Simulation summary

According to r2SCAN's bands with HSE06's correction to the gap (with spin-orbit coupling), chalcopyrite MgSnAs2 (temperature: 300, doping: 20) has a computed band gap with spin-orbit coupling, negative for an overlap of 1.08 eV.